{"compound": "Zn3SbBr3", "space_group": "R3m, No. 160", "method": "r2SCAN+rVV10, with polar phonons by Feynman's polaron", "electron large-polaron effective mass [m0]": 0.340}
{"compound": "Be2AlAsSe2", "space_group": "Imm2, No. 44", "method": "r2SCAN+rVV10", "electron large-polaron effective mass [m0]": 0.373, "Fröhlich coupling constant for electrons": 0.37, "Fröhlich polaron binding energy for electrons [meV]": 21.5}
{"compound": "CaY2Te4", "space_group": "P2/m", "method": "r2SCAN+rVV10, with polar phonons by Feynman's polaron", "electron large-polaron effective mass [m0]": 0.470}
{"compound": "KScSe2", "space_group": "R-3m", "method": "r2SCAN+rVV10", "electron large-polaron effective mass [m0]": 1.002, "Fröhlich coupling constant for electrons": 1.71, "Fröhlich polaron binding energy for electrons [meV]": 57.3, "dimensionless Fröhlich parameter α (holes)": 1.48, "large-polaron binding energy Ep (holes) [meV]": 49.0, "mode-averaged longitudinal polar-optical phonon energy [meV]": 33}